Simulation summary

According to HSE06, tetragonal BaFe₂Si₂N [I4/mmm] (remark: doubtful) has a cell volume of 203.4 Å³, a number of formula units Z of 2 and a volume per atom of 16.95 Å³.
At the PET-MAD-S 1.6 (machine-learned potential) level, tetragonal GeSc₂Te₄ [I4̄] shows a cell volume of 525.9 Å³ and a number of formula units Z of 2.
At the LDA level, Ge3C [P-3m1] shows a cell volume of 142.8 Å³, a number of atoms in the cell of 8 and a volume per atom of 17.85 Å³.
At the PBEsol level, monoclinic CdSnS₂ [C2/m] shows a cell volume of 347.1 Å³, a number of atoms in the cell of 16 and a volume per atom of 21.69 Å³.
At the PBE+U level, FeRhF5 [C2/c] shows a cell volume (Z = 4) of 386.1 Å³ and a volume per atom of 13.79 Å³.
At the MACE-MPA-0 (machine-learned potential) level, Ta5V4Mo [Cm] shows a cell volume (20 atoms) of 320.6 Å³ and a volume per atom of 16.03 Å³.
According to r2SCAN, rhombohedral Ba₂Sr₃O₅ [R3̄m] has a cell volume (hexagonal axes) of 553.5 Å³ and a number of formula units Z of 3.
According to PBEsol, Co2MoVP4 [P-6m2] has a cell volume (Z = 1) of 100.3 Å³.